Calculated properties

Ti5Mn2Pd3 (0001) surface (R-3m) by DFT-r2SCAN → surface formation energy 1.65 J/m²
ordered CdTe0.5S0.5 (110) surface (I-42d) by r2SCAN+rVV10 → surface formation energy 0.45 J/m²
LiBaSb (101) surface (Pnma) by DFT-r2SCAN → surface formation energy 0.51 J/m²
Y2SbTe2 (100) surface (Ibam) by DFT-r2SCAN → surface formation energy 0.54 J/m²
Fe7Co2 (10-16) surface (P-3m1) by DFT-r2SCAN → surface formation energy 2.79 J/m²
LaZnAl (Pnma), (110) surface, 7.9 Å film by vdW-DF3-opt1 (remark: doubtful: it includes the strain energy of another functional's geometry) → surface formation energy 1.41 J/m²
MgPd5Te (001) surface (P4/mmm), outermost layer half a layer of Te, subsurface 2 Pd by DFT-r2SCAN → surface formation energy 1.04 J/m²
Hf6O (0001) surface (R-3) by DFT-r2SCAN → surface formation energy 1.83 J/m²
Sc2V2O7 (100) surface (P-1), outermost layer O, subsurface O and Sc by r2SCAN+U → surface formation energy 1.11 J/m²
Be2W3O8 (0001) surface (P63mc) by DFT-r2SCAN → surface formation energy 0.77 J/m²
ordered W0.5Mo0.5O2 (10-1) surface (P-1) by DFT-r2SCAN → surface formation energy 1.78 J/m²
MnNBr (Pmmn), (001) surface by r2SCAN+rVV10 → surface formation energy 0.15 J/m²
RbReO4 (010) surface (Pnma) by r2SCAN+rVV10 → surface formation energy 0.25 J/m²
CuAlTe2 (001) surface (P-4m2) by DFT-r2SCAN → surface formation energy 0.33 J/m²
CsVN2 (110) surface (Fd-3m) by r2SCAN+rVV10 → surface formation energy 1.43 J/m²
Y6Pt2C (401) surface (C2/m) by DFT-r2SCAN → surface formation energy 1.13 J/m²
HfTaCo (101) surface (P4/mbm), spin-unpolarized by DFT-r2SCAN → surface formation energy 2.42 J/m²
Fe5Pt (Cmmm), (111) surface by DFT-r2SCAN → surface formation energy 2.40 J/m²
Zr2TaGe6 (001) surface (C222), thickness t = 6.9 Å by DFT-PBEsol → surface formation energy 1.70 J/m²
MnCo8 (I4/mmm), (301) surface by DFT-r2SCAN → surface formation energy 2.38 J/m²
RhAsS (P213), (001) surface, 8.6 Å film by DFT-HSE06 → surface formation energy 1.25 J/m²
CaMgSi (Pnma), (001) surface by DFT-r2SCAN → surface formation energy 0.93 J/m²
LaHf2F11 (Ibam), (010) surface by r2SCAN+rVV10 → surface formation energy 0.62 J/m²
HgZnSe2 (Pna21), (100) surface, ending in HgZnSe2 over HgZnSe2 by r2SCAN+rVV10 → surface formation energy 0.38 J/m²
BaLaZn2Ge2 (10-11) surface (P-3m1), outermost layer half a layer of La, subsurface Zn by DFT-r2SCAN → surface formation energy 0.95 J/m²
CaWO4 (010) surface (P2/c), thickness t = 17.3 Å by rev-vdW-DF2 (remark: doubtful: it includes the strain energy of another functional's geometry) → surface formation energy 0.56 J/m²
Zn7AlSn8As16 (100) surface (I-4) by DFT-r2SCAN → surface formation energy 0.61 J/m²
Sr4Ga10Ge13 (211) surface (I-43m) by DFT-r2SCAN → surface formation energy 0.81 J/m²
RbIn (0001) surface (R-3m) by DFT-r2SCAN → surface formation energy 0.04 J/m²
ScZr2Au6 (010) surface (C2/m), thickness t = 7.7 Å by DFT-HSE06 (remark: doubtful: it includes the strain energy of another functional's geometry) → surface formation energy 1.04 J/m²
Mn3FeP4 (101) surface (Pm) by DFT-r2SCAN → surface formation energy 1.32 J/m²
Mn6Co5Ga (132) surface (Cmmm) by DFT-r2SCAN → surface formation energy 2.15 J/m²